Compound; Space group; System; Functional; Remark; Result
Ca2AgZnF8; P-1; -; r2SCAN; -; B0 68 GPa
La3AlC; Pm-3m; -; r2SCAN; -; B0 58 GPa
KHf2Ni2BiSb2; P3m1; -; HSE06; -; computed direct band gap 0.83 eV
Cm3PS2; Immm; -; r2SCAN; -; volume 23.0 Å³/atom
BaNi5As2; Immm; -; r2SCAN; -; "Vzz(Ba) -6.40 ×10²¹ V/m²; barium electric field gradient (EFG) asymmetry parameter 0.36; magnitude of e²qQ/h at the Ba site 36.5 MHz; Ba NQR frequency ν_NQR (highest line) 18.6 MHz; Vzz(As) -6.72 ×10²¹ V/m²; arsenic electric field gradient (EFG) asymmetry parameter 0.61"
Mn2Ge; I4/mmm; -; HSE06; -; computed electronic band gap 0.00 eV
La2Rh3CuAl4; P-4m2; -; r2SCAN; -; "magnitude of e²qQ/h at the Cu site 16.1 MHz; Cu NQR frequency ν_NQR (highest line) 8.07 MHz"
Te4Sb3AsBr4; Cm; -; SCAN+rVV10; -; CBM effective mass 0.38 mₑ
Lu(OH)3; R-3; -; r2SCAN; -; heat of formation -2.08 eV/atom
Sc2Zn2In; P4/mbm; -; r2SCAN; -; heat of formation -0.46 eV/atom
amorphous Si78N17O5 at 2.291 g/cm³; -; -; r²SCAN+rVV10; a learned potential made the glass; "Cahill-Pohl lower limit to the thermal conductivity at 300 K 1.1 W m-1 K-1; high-temperature limit of the Cahill-Pohl minimum thermal conductivity 1.4 W m-1 K-1; longitudinal sound velocity 7.63 km/s; transverse acoustic velocity 4.60 km/s"
LiSrAcS3; P2_1/m; -; r²SCAN+rVV10; -; "conduction-band density-of-states effective mass 0.60 mₑ; NC (300 K) 1.2e+19 per cm³; energy separation to the next conduction band 0.65 eV; effective mass of a hole (m*h) 2.5 mₑ; hole density-of-states effective mass 5.5 mₑ; valence band effective density of states Nv at 300 K 3.3e+20 per cm³"
LaOSe; I4/mmm; -; HSE06; -; computed electronic band gap 0.00 eV
W3Te4Se2; P3m1; -; r²SCAN+rVV10 and r²SCAN; -; effective longitudinal optical phonon frequency 26 meV
C11H16N2O4S; P2_1; -; r²SCAN+rVV10; -; "2p orbital population per N atom (occupied states) 3.9; mean energy of the filled nitrogen 2p states measured from the valence band edge -6.61 eV; 3p orbital population per S atom (occupied states) 4.0; mean energy of the filled sulfur 3p states measured from the valence band edge -2.23 eV"
UPuFeRu; F-43m; -; r2SCAN; -; "absolute local spin moment on U including SOC 0.95 μ_B; absolute local spin moment on Pu including SOC 4.19 μ_B; absolute local spin moment on Fe including SOC 2.79 μ_B; absolute local spin moment on Ru including SOC 0.56 μ_B; net spin moment μS from a spin-orbit calculation 2.52 μB per formula unit"
TaVSe3; C2/m; -; r²SCAN+rVV10; -; "nearest-neighbour bond length d(V–Se) 2.45 angstrom; nearest-neighbour bond length d(Ta–Se) 2.54 angstrom"
InGa3O6; Cm; -; r2SCAN; -; "stiffness coefficient c11 177 GPa; stiffness coefficient c12 72.6 GPa; stiffness coefficient c13 79.7 GPa; stiffness coefficient c22 238 GPa; stiffness coefficient c23 51.5 GPa; stiffness coefficient c33 195 GPa"
Cu5Al; Amm2; -; r2SCAN; -; "Cu 3d partial density of states at the Fermi level per eV per Cu atom 0.086; Al 3p partial density of states at the Fermi level per eV per Al atom 0.35"
AgCrSnCl6; P312; -; r²SCAN+U+rVV10; -; "Vzz(Sn) -0.60 ×10²¹ V/m²; tin electric field gradient (EFG) asymmetry parameter 0.00; Vzz(Cl) 12.6 ×10²¹ V/m²; chlorine electric field gradient (EFG) asymmetry parameter 0.78; magnitude of e²qQ/h at the Cl site 25.0 MHz; Cl NQR frequency ν_NQR (highest line) 13.7 MHz"
BeAl2SiN4; I-42m; mobile electrons; HSE06+SOC; -; "maximum PF/τ at 300 K with a Seebeck coefficient of at least 100 μV/K in magnitude 2.7 ×10¹⁰ W/(m K² s); maximum PF/τ at 600 K with a Seebeck coefficient of at least 100 μV/K in magnitude 19 ×10¹⁰ W/(m K² s)"
ZnInGaO4; R3m; Pb_Zn center; r²SCAN with HSE06 band edges; further charges may be stable; "ZPL position for hole capture by a center of charge +1 1.90 eV; Franck–Condon relaxation energy on hole trapping by the +1 charge state 0.87 eV; average phonon energy ⟨ħω⟩ for hole trapping at a defect of charge +1 59 meV; lower limit of the Huang-Rhys parameter for hole capture at q = +1 14.6; classical activation barrier to radiationless hole capture at a centre of charge +1 0.31 eV; luminescence peak if a centre of charge +1 captures a hole radiatively 1.03 eV"
Ti2I3Cl; Pmn21; -; r²SCAN+U+rVV10; -; "in-plane me* 5.1 mₑ; conduction-band density-of-states effective mass 5.5 mₑ; NC (300 K) 3.2e+20 per cm³; gap to the next-higher conduction band in the same spin channel 0.00 eV; effective mass of a hole (m*h) 9.6 mₑ; in-plane mh* 6.7 mₑ"
hexagonal Y2O2S; P-3m1; Y_i center; r²SCAN with HSE06 band edges; -; "(+3/+2) level relative to the valence band maximum 2.44 eV; (+3/+2) level's depth below the conduction band minimum 1.70 eV; (+2/+1) level relative to the valence band maximum 2.71 eV; (+2/+1) level's depth below the conduction band minimum 1.43 eV; (+1/0) level relative to the valence band maximum 3.71 eV; donor ionization energy (+1/0) 0.43 eV"
K2Mg2Si2O7; P-31m; -; PBEsol; -; volume 11.3 Å³/atom
Rb3Tb2HoTe6; C2/m; -; r²SCAN+rVV10; 4f levels left out; computed direct band gap 2.19 eV
film of titanium(0001) on silver aluminate (11-20); -; -; r²SCAN+rVV10 with HSE06 band edges; this method failed a lab check: a barrier's change between two metals on one substrate; "barrier height ΦBn 0.496 eV; barrier height ΦBp 2.38 eV"
BaCaCuGe3; Fmmm; -; r2SCAN; -; "λ_dip (reflectance) 410 nm; reflectance at the dip minimum 39 %"
Co2Pd3CuZn6; P-3m1; double counting: fixed, bands: pbesol, kelvin: 600; PBEsol+DMFT at 600 K with a fixed double counting, paramagnetic; -; "DMFT bandgap Eg in the PM phase 0.0 eV; DMFT mass enhancement 1.40; coefficient of the T-linear electronic heat capacity per formula unit in DMFT 24.9 mJ/(mol K²); DMFT long-time local moment along one axis in the paramagnetic state, maximum over sites 0.37 μ_B; maximum root-mean-square z component of the instantaneous local moment in DMFT 1.33 μ_B"
TaPd; P4/nmm; +0.8% strain applied along the [100] axis; PBEsol; -; min. optical phonon freq. at Γ (imag. as negative) 133.1 cm^-1
amorphous Al52Zr21P15Sr12 oxide; -; -; r2SCAN; a learned potential made the glass; zero-frequency dielectric constant 10.600
Rh3ZnGa2; P-3m1; -; r2SCAN; -; "Im ε_inter at ħω = 3 eV 13; Im ε_inter at ħω = 5 eV 4.4"